First-principles data

r2SCAN predicts that tetragonal Ca-Ga compound CaGa$_{8}$ (space group I4/mmm) has a first-neighbor distance r(Ga–Ga) of 2.70 Å and a d$_{NN}$(Ca–Ga) of 3.11 Å.
r2SCAN gives tetragonal Cu-Au compound Cu$_{4}$Au$_{5}$ (space group I4/mmm) a first-neighbor distance r(Cu–Cu) of 2.68 Å, a d$_{NN}$(Cu–Au) of 2.69 Å and a first-neighbor distance r(Au–Au) of 2.73 Å.
r²SCAN+rVV10 gives monoclinic sodium tin sulfide Na$_{2}$Sn$_{2}$S$_{3}$ (space group Cm) a d$_{NN}$(Sn–S) of 2.52 Å and a d$_{NN}$(Na–S) of 2.70 Å.
r2SCAN gives Ba3Rh2Ga4 (space group C2/m) a d$_{NN}$(Rh–Ga) of 2.47 Å, a d$_{NN}$(Ba–Rh) of 3.31 Å and a d$_{NN}$(Ba–Ga) of 3.40 Å.
r2SCAN gives rhombohedral Li-Hg-Ga compound Li$_{8}$HgGa$_{2}$ (space group R$\bar{3}$m) a first-neighbor distance r(Ga–Ga) of 2.55 Å, a first-neighbor distance r(Li–Li) of 2.60 Å, a d$_{NN}$(Li–Ga) of 2.77 Å and a d$_{NN}$(Li–Hg) of 2.79 Å.
r2SCAN predicts that hexagonal Ba-Mg-Ag compound BaMg$_{3}$Ag (space group P6$_{3}$/mmc) has a d$_{NN}$(Mg–Ag) of 2.76 Å and a d$_{NN}$(Ba–Mg) of 3.63 Å.
r2SCAN gives rhombohedral Ta-W compound TaW$_{3}$ (space group R$\bar{3}$m) a d$_{NN}$(Ta–W) of 2.77 Å and a first-neighbor distance r(W–W) of 2.77 Å.
r²SCAN+U predicts that trigonal rubidium lead chromium fluoride RbPbCrF$_{6}$ (space group P3) has a d$_{NN}$(Cr–F) of 1.89 Å, a d$_{NN}$(Pb–F) of 2.40 Å and a d$_{NN}$(Rb–F) of 2.81 Å.
r2SCAN gives orthorhombic Fe-Ir compound FeIr$_{3}$ (space group Imm2) a d$_{NN}$(Fe–Ir) of 2.64 Å and a first-neighbor distance r(Ir–Ir) of 2.66 Å.
r2SCAN gives CaPtAuAl5 (space group Imm2) a d$_{NN}$(Pt–Al) of 2.41 Å, a d$_{NN}$(Au–Al) of 2.48 Å and a d$_{NN}$(Ca–Au) of 3.17 Å.
r²SCAN+rVV10 gives Na3Mn2PaTe6 (space group C2/m) a d$_{NN}$(Mn–Te) of 2.93 Å, a d$_{NN}$(Pa–Te) of 3.01 Å and a d$_{NN}$(Na–Te) of 3.15 Å.
r²SCAN+rVV10 predicts that triclinic C$_{36}$H$_{34}$N$_{4}$O$_{4}$ (space group P$\bar{1}$) has a d$_{NN}$(H–N) of 1.01 Å, a d$_{NN}$(C–H) of 1.08 Å, a d$_{NN}$(C–O) of 1.23 Å, a first-neighbor distance r(C–C) of 1.38 Å and a d$_{NN}$(C–N) of 1.38 Å.
r2SCAN predicts that rhombohedral Co-Ga compound Co$_{3}$Ga$_{4}$ (space group R$\bar{3}$m) has a d$_{NN}$(Co–Ga) of 2.40 Å.
r²SCAN+U gives monoclinic cerium vanadium oxide CeVO$_{3}$ (space group P2$_{1}$/c) a d$_{NN}$(V–O) of 1.98 Å and a d$_{NN}$(Ce–O) of 2.39 Å.
r2SCAN predicts that tetragonal Zn-Sn compound Zn$_{11}$Sn (space group I4$_{1}$/amd) has a first-neighbor distance r(Zn–Zn) of 2.56 Å and a d$_{NN}$(Zn–Sn) of 3.25 Å.
r2SCAN gives Ag3RhF6 (space group C2/m) a d$_{NN}$(Rh–F) of 1.98 Å and a d$_{NN}$(Ag–F) of 2.29 Å.